When PbSi2Ge3 in Imm2, #44 is calculated with LDA, the cell volume V (12 atoms) is 276.2 Å³.
We ran r2SCAN on AgZnIn in P3m1, #156 and found that its cell volume V is 57.11 Å³ and its number of atoms in the cell is 3.
When La2IrSi in Amm2, #38 is calculated with r2SCAN, the cell volume V (Z = 2) is 202.3 Å³ and the volume per atom is 25.29 Å³.
We ran r2SCAN on PaPd6Tl in P4/mmm and found that its cell volume V (Z = 1) is 136.4 Å³.